At the r2SCAN+U level, RbCo(SO4)2 (P-1, #2) shows an O 2p electron count per atom (filled states) of 4.9 and an O 2p-band center vs. VBM (occupied states) of -2.84 eV. At the r2SCAN+U level, CdNiO2 (Fd-3m, #227) shows a bulk modulus of 176 GPa. At the r2SCAN level, YbAu3 (Pmmn, #59) shows a Fermi-level density of states of 1.21 per eV per atom. At the r2SCAN level, Sr6MgIn5 (Immm) shows an elastic tensor component C11 of 60.6 GPa, an elastic tensor component C12 of 24.6 GPa, an elastic tensor component C22 of 39.1 GPa, an elastic tensor component C23 of 24.3 GPa and an elastic tensor component C33 of 60.5 GPa. At the SevenNet-l3i5 (machine-learned potential) level, Ta2Pd2AlIn (P-4m2, #115) shows a bulk modulus of 146 GPa. At the optB86b-vdW level, SrAg4Bi2 (R-3m, #166) shows an average volume per atom of 24.2 Å³/atom. According to r2SCAN, Ti8N5 (P-4m2, #115) has a vF (rms) of 2.79 10⁵ m/s, an ωp,a of 2.81 eV, a Drude plasma frequency for E ∥ b of 2.81 eV and a plasma energy along the c direction of 2.87 eV. At the r2SCAN+rVV10 level, 1L-BiOBr in contact with NiSi2(110) shows an unrelaxed work of adhesion of 0.269 J/m², an interlayer spacing at the contact of 3.438 angstrom, a work function Φ of the contact of 4.910 eV and a vacuum level change (sheet-covered minus bare surface) of -0.262 eV.